Simulation summary

formula & symmetry & system & functional & remark & result & experiment \\
\hline
SrZnOTe & Cmc2$_{1}$ & - & r2SCAN + spin-orbit coupling & - & r2SCAN gap with SOC 2.29 eV & - \\
Cr1 Ga5 Hf1 & P4/mmm & - & r2SCAN & - & bulk modulus B$_{0}$ 97 GPa & - \\
LiCu$_{2}$TaSe$_{4}$ & P$\bar{4}$2m & - & r2SCAN+rVV10 shifted to the HSE06 gap & - & refractive index in the long-wavelength limit 2.44; high-frequency relative permittivity 5.93; index of refraction at 589 nm 2.62; long-wavelength refractive-index anisotropy 0.189; Δn(589 nm) 0.249; direct-transition absorption onset at α = 1 × 10⁴ cm⁻¹ 3.03 eV & - \\
C$_{6}$H$_{2}$Br$_{4}$ & P2$_{1}$/c & at the lattice parameters of C$_{6}$H$_{2}$Cl$_{4}$ & rVV10 & - & calculated band gap 3.06 eV & - \\
Mg$_{6}$Cu$_{6}$Zn & P6/mmm & - & r2SCAN & - & absorptive part of the interband relative permittivity at 0.5 eV 76; absorptive part of the interband relative permittivity at 0.75 eV 68; absorptive part of the interband relative permittivity at 1 eV 57; absorptive part of the interband relative permittivity at 1.25 eV 34; absorptive part of the interband relative permittivity at 1.5 eV 32; absorptive part of the interband relative permittivity at 2 eV 16 & - \\
P-4m2 CdZnTe2(100) [zincblende (110)] on I41/a HfGeO4(112) & - & - & r2SCAN+rVV10 & - & W$_{sep}$ 0.81 J/m²; smallest cross-interface atomic separation 1.89 Å; interface dipole potential step ΔV -0.78 eV & - \\
LaGa$_{3}$Ge & Cmcm & - & r2SCAN & - & absorptive part of the interband relative permittivity at 0.5 eV 50; absorptive part of the interband relative permittivity at 0.75 eV 53; absorptive part of the interband relative permittivity at 1 eV 40; absorptive part of the interband relative permittivity at 1.25 eV 35; absorptive part of the interband relative permittivity at 1.5 eV 30; absorptive part of the interband relative permittivity at 2 eV 31 & - \\
YIn3S6 & P21/m & S vacancy, site 2e at 0.1 0.25 0.45, in the growth that favours it most & r2SCAN with HSE06 band edges & further charges may be stable & E$_{f}$(q = +2, E$_{F}$ = E$_{VBM}$) -1.57 eV; E$_{f}$(q = 0, E$_{F}$ = E$_{VBM}$) 0.90 eV & - \\
cubic double perovskite Ba$_{2}$ScTaO$_{6}$ & - & H$_\text{i}$ center & r2SCAN with HSE06 band edges & - & (+/-) CTL above the VBM 4.11 eV; (+/-) CTL below the CBM 0.55 eV & - \\
Zr$_{3}$Pd$_{2}$Pt & P2$_{1}$/m & - & r2SCAN & - & unscreened Drude plasma energy 2.60 eV; minimum Drude plasma frequency over polarization directions 2.36 eV; lowest plasmon frequency 14.27 eV; LSPR quality factor −ε′/ε″ (λ = 633 nm) 0.12; solar absorptivity of the opaque material 44 %; T$_{vis}$ of a 10 nm film 28 % & - \\
Na$_{2}$Ba & P6/mmm & - & r2SCAN & - & calculated band gap 0.00 eV & - \\
K$_{6}$O$_{2}$Se & P$\bar{3}$1m & - & LDA & - & minimum optical phonon frequency ω$_{min}$ at the Γ point (imaginary modes negative) 12.60 1/cm & - \\
RuCuAl$_{6}$ & Fm$\bar{3}$m & - & r2SCAN-L & doubtful & density of states N(E) averaged over approximately E$_{F}$ ± 0.2 eV 0.413 states/eV per atom & - \\
GaAl$_{2}$P$_{3}$ & Cc & - & HSE06 & - & calculated E$_{g}$^dir 2.63 eV; bandgap calculated with spin–orbit coupling (SOC) 2.26 eV; crystallographic density D$_{x}$ 2.93 g/cm3; energy relative to the most stable decomposition products 3 meV per atom & - \\
C$_{5}$H$_{4}$N$_{2}$O$_{5}$Pb & P2$_{1}$/c & - & r2SCAN+rVV10 & - & elastic stiffness C46 8.8 GPa & - \\
chalcopyrite magnesium silicon phosphide & - & - & AM05 & - & unit-cell edge length a 5.736 Å; c 10.111 Å & a = 5.718 Å (chalcopyrite, 298 K) \\
Y$_{2}$NiIr & Fm$\bar{3}$m & - & r2SCAN & - & unscreened Drude plasma energy 5.41 eV; lowest plasmon frequency 10.78 eV; LSPR quality factor −ε′/ε″ (λ = 633 nm) 0.30; solar absorptivity of the opaque material 42 %; T$_{vis}$ of a 10 nm film 43 %; average interband dielectric loss factor ε″ over the 800–2500 nm band 29 & - \\
Nb$_{5}$Ag & Cmmm & - & r2SCAN & - & average Bader charge of Nb 0.20 e; average Bader charge of Ag -1.02 e & - \\
Co$_{2}$Pt$_{2}$Ni$_{3}$ & I4/mmm & (1 0 1) surface plane, t$_{film}$ = 7.8 Å & r2SCAN & - & electron work function 4.64 eV & - \\
a-Nb$_{2}$O$_{5}$–Bi$_{2}$O$_{3}$–TiO$_{2}$ (51.8 mol% Nb$_{2}$O$_{5}$, 30 mol% Bi$_{2}$O$_{3}$, 18.2 mol% TiO$_{2}$) & - & - & r2SCAN+rVV10 & a learned potential made the glass & dens. 5.825 g/cm3; tensile modulus 59.698 GPa; average cation CN 5.694; average bond length d$_{avg}$ 2.085 Å; formation energy per atom (E$_{form}$) -2.507 eV per atom & - \\
Ti$_{9}$ZnIn$_{2}$ & P4/mmm & - & r2SCAN & - & partial DOS of Ti 3d states at E$_{F}$ per eV and Ti atom 0.70; partial DOS of Zn 3d states at E$_{F}$ per eV and Zn atom 0.019; partial DOS of In 5s states at E$_{F}$ per eV and In atom 0.013; partial DOS of In 5p states at E$_{F}$ per eV and In atom 0.17 & - \\
Ca$_{2}$Pd$_{4}$Ga$_{5}$ & Fmmm & - & r2SCAN & - & elastic stiffness C11 143 GPa; elastic stiffness C12 60.8 GPa; elastic stiffness C13 76.5 GPa; elastic stiffness C22 116 GPa; elastic stiffness C23 74.0 GPa; elastic stiffness C33 175 GPa & - \\
Y$_{4}$AuTeS$_{2}$ & P2/m & - & r2SCAN & - & E$_{form}$ -1.71 eV per atom & - \\
stannite copper manganese tin sulfide & I$\bar{4}$2m & +1% strain along [001], no Poisson relaxation & PBEsol & - & average nearest-neighbor distance 2.314 Å; minimum first-shell coordination distance d$_{min}$ of Cu 2.282 Å; longest Cu–X distance (X = first-shell neighbor) 2.282 Å & - \\